Simulation summary

| Crystal | Space group | Theory | Volume-normalized absorption cross section of a small nanosphere in water (400–700 nm) [μm²/μm³] | Volume-normalized absorption cross section of a small nanosphere in water (700–1350 nm) [μm²/μm³] |
|---|---|---|---|---|
| Y4C2TeSe | P-6m2 | r2SCAN | 13 | 3.6 |
| La4PtTe2S | P2/m | r2SCAN+rVV10 | 11 | 14 |
| MgPd2Au | P4/mmm | r2SCAN | 18 | 7.0 |
| La3In4Ge | I4/mcm | r2SCAN | 19 | 6.4 |